Task: estimate the r2SCAN result for NbAuGa2 (space group P4/mmm, #123).
Answer: cell volume per atom 16 Å³/atom

Task: estimate the r2SCAN result for Y4Ge2SeS (space group P2/m).
Answer: cell volume per atom 24 Å³/atom

Q: What does MACE-MPA-0 (machine-learned potential) give for FeSi (space group P63/mmc) (started as wurtzite)?
A: The cell volume per atom is 15 Å³/atom.

Q: What does r2SCAN give for EuPtTiTe5 (space group Pm, #6)?
A: The cell volume per atom is 32 Å³/atom.

Q: What does r2SCAN+U give for Sr2MoO4 (space group Pbca)?
A: The cell volume per atom is 14 Å³/atom.

Task: estimate the r2SCAN result for Li4Ra3P4 (space group Immm, #71).
Answer: cell volume per atom 24 Å³/atom

Q: What does r2SCAN+rVV10 give for InBS3 (space group Cc, #9)?
A: The cell volume per atom is 20 Å³/atom.

Task: estimate the MACE-MPA-0 (machine-learned potential) result for MnCo2Al3 (space group P4/mmm, #123).
Answer: cell volume per atom 12 Å³/atom

Task: estimate the PBEsol result for CsPdO6I (space group P312, #149).
Answer: cell volume per atom 17 Å³/atom

Task: estimate the PBEsol result for TiTaWRu3 (space group P3m1, #156).
Answer: cell volume per atom 15 Å³/atom

Q: What does r2SCAN give for NaLaTi2O6 (space group P4/mmm, #123)?
A: The cell volume per atom is 12 Å³/atom.

Task: estimate the r2SCAN result for VCoAs (space group P2_1/m, #11).
Answer: cell volume per atom 13 Å³/atom

Q: What does r2SCAN+rVV10 give for CsSnBr3 (space group P4/mbm, #127)?
A: The cell volume per atom is 38 Å³/atom.

Task: estimate the r2SCAN result for SrSnS2 (space group R-3m).
Answer: cell volume per atom 26 Å³/atom

Q: What does r2SCAN give for Ba3Ag2Ge2 (space group C2/m, #12)?
A: The cell volume per atom is 32 Å³/atom.

Task: estimate the r2SCAN result for ZnGaAl5 (space group P4/mmm).
Answer: cell volume per atom 17 Å³/atom

Q: What does r2SCAN give for TiGaAl4 (space group Cmc2_1, #36)?
A: The cell volume per atom is 16 Å³/atom.

Q: What does PBEsol+D3(BJ) give for Na3TeF (space group Pm-3m, #221) (+1% biaxial strain in the (001) plane)?
A: The cell volume per atom is 19 Å³/atom.

Task: estimate the r2SCAN+rVV10 result for YSb3Te6 (space group P2_1/m, #11).
Answer: cell volume per atom 33 Å³/atom

Task: estimate the r2SCAN result for U2ReGe10 (space group P4/mmm, #123).
Answer: cell volume per atom 19 Å³/atom

Task: estimate the HSE06 result for BaSnZnSb2 (space group Cmc2_1, #36) (at 3 GPa).
Answer: cell volume per atom 29 Å³/atom

Task: estimate the r2SCAN result for La2Pd4Ga3Si (space group P-4m2).
Answer: cell volume per atom 19 Å³/atom

Task: estimate the r2SCAN+D3(BJ) result for C8H10P2 (space group P21/c) (at 2 GPa).
Answer: cell volume per atom 9 Å³/atom

Task: estimate the PET-OMat-S+D3(BJ) (machine-learned potential) result for HfSn2PtSe8 (space group P2/m, #10).
Answer: cell volume per atom 24 Å³/atom